Simulation summary

[GGA-PBEsol] zinc-blende BP, [110], [001] shear strain component = +2.25% (remark: doubtful): CBM effective mass = 0.31 mₑ [experiment: unstrained BP (zincblende, F-43m): electron mass 0.67 m_e (300 K)]
[GGA-PBEsol] calcite-type ScBO3: CBM effective mass = 1.42 mₑ
[r²SCAN] wurtzite ZnO (P63mc): CBM effective mass = 0.19 mₑ [experiment: electron mass 0.24 m_e (wurtzite)]
[GGA-PBEsol] defect chalcopyrite ZnGa2S4, cell parameters taken from CdGa2S4: CBM effective mass = 0.21 mₑ
[LDA] AgAlO2 (P63/mmc): CBM effective mass = 0.51 mₑ
[revPBE] CsHgF3 (Pm-3m), cell parameters taken from CsCdF3: CBM effective mass = 0.33 mₑ
[r²SCAN] FeRuP8 (C2): CBM effective mass = 0.88 mₑ
[GGA-PBE] ordered Cs0.75Rb0.25F (Pm-3m): CBM effective mass = 0.43 mₑ
[r²SCAN] K2PbO3 (Cmc2_1): CBM effective mass = 0.53 mₑ
[GGA-PBE] CaZn2As2 (P-3m1): CBM effective mass = 0.20 mₑ
[optB88-vdW] PbCl2 (Fm-3m), on the lattice of BaCl2: CBM effective mass = 0.55 mₑ
[GGA-PBE] Rb2Bi2Al2O7 (P-3m1): CBM effective mass = 0.75 mₑ